Calculated properties

At the DFT (r2SCAN) level, Ag3Zn4 (space group I4/mmm) shows an absorption of a small sphere in water (400 to 700 nm) of 14 μm²/μm³ and an absorption of a small sphere in water (700 to 1350 nm) of 2.4 μm²/μm³.
According to DFT (r2SCAN), Li2ScHfPd2In2 (space group P-4m2) has an absorption of a small sphere in water (400 to 700 nm) of 11 μm²/μm³ and an absorption of a small sphere in water (700 to 1350 nm) of 1.9 μm²/μm³.
At the DFT (r2SCAN) level, Ta4InSnC2 (space group P-6m2) shows an absorption of a small sphere in water (400 to 700 nm) of 15 μm²/μm³ and an absorption of a small sphere in water (700 to 1350 nm) of 4.9 μm²/μm³.
At the DFT (r2SCAN) level, Ba2Ag4ZnGa3 (space group P-4m2) shows an absorption of a small sphere in water (400 to 700 nm) of 27 μm²/μm³ and an absorption of a small sphere in water (700 to 1350 nm) of 4.5 μm²/μm³.
According to DFT (r2SCAN), Sr5Rh3 (space group P63/mcm) has an absorption of a small sphere in water (400 to 700 nm) of 22 μm²/μm³ and an absorption of a small sphere in water (700 to 1350 nm) of 6.7 μm²/μm³.
According to DFT (r2SCAN), ScPtIn5 (space group P4/mmm) has an absorption of a small sphere in water (400 to 700 nm) of 13 μm²/μm³ and an absorption of a small sphere in water (700 to 1350 nm) of 4.6 μm²/μm³.
At the DFT (r2SCAN) level, Ag3Au4In2 (space group C2/m) shows an absorption of a small sphere in water (400 to 700 nm) of 22 μm²/μm³ and an absorption of a small sphere in water (700 to 1350 nm) of 2.0 μm²/μm³.
At the DFT (r2SCAN) level, Sc6Sn2Si (space group P-62m) shows an absorption of a small sphere in water (400 to 700 nm) of 16 μm²/μm³ and an absorption of a small sphere in water (700 to 1350 nm) of 4.8 μm²/μm³.
According to DFT (r2SCAN), LaZn2P2 (space group P-3m1) has an absorption of a small sphere in water (400 to 700 nm) of 8.5 μm²/μm³ and an absorption of a small sphere in water (700 to 1350 nm) of 11 μm²/μm³.
At the DFT (r2SCAN) level, Y3Au5 (space group P-62m) shows an absorption of a small sphere in water (400 to 700 nm) of 24 μm²/μm³ and an absorption of a small sphere in water (700 to 1350 nm) of 5.7 μm²/μm³.
At the DFT (r2SCAN) level, TiTa6Ru5 (space group Cmmm) shows an absorption of a small sphere in water (400 to 700 nm) of 10 μm²/μm³ and an absorption of a small sphere in water (700 to 1350 nm) of 3.6 μm²/μm³.
At the DFT (r2SCAN) level, La6CoIn2 (space group C2/m) shows an absorption of a small sphere in water (400 to 700 nm) of 17 μm²/μm³ and an absorption of a small sphere in water (700 to 1350 nm) of 4.9 μm²/μm³.
According to DFT (r2SCAN), HfTiInC (space group P-3m1) has an absorption of a small sphere in water (400 to 700 nm) of 15 μm²/μm³ and an absorption of a small sphere in water (700 to 1350 nm) of 5.2 μm²/μm³.
At the DFT (r2SCAN) level, Ba3Ag2Si2 (space group C2/m) shows an absorption of a small sphere in water (400 to 700 nm) of 22 μm²/μm³ and an absorption of a small sphere in water (700 to 1350 nm) of 7.3 μm²/μm³.
At the DFT (r2SCAN) level, SrLaCo2Si2 (space group P4mm) shows an absorption of a small sphere in water (400 to 700 nm) of 22 μm²/μm³ and an absorption of a small sphere in water (700 to 1350 nm) of 6.9 μm²/μm³.
At the DFT (r2SCAN) level, NiZnP (space group F-43m) shows an absorption of a small sphere in water (400 to 700 nm) of 11 μm²/μm³ and an absorption of a small sphere in water (700 to 1350 nm) of 16 μm²/μm³.